DFT results

crystal, space group, case, theory, surface energy [J/m2]
stibioclaudetite (SbAsO3), -, (010) face, r2SCAN+D4, 0.17
GdYFe2O6(201) surface, "Pmc21, orthorhombic", -, r2SCAN meta-GGA, 1.47
P2O5(10-2) surface, "C2/c, monoclinic", -, r2SCAN meta-GGA, 0.60
LuInO3(11-20) surface, "R-3, rhombohedral", -, r2SCAN meta-GGA, 1.46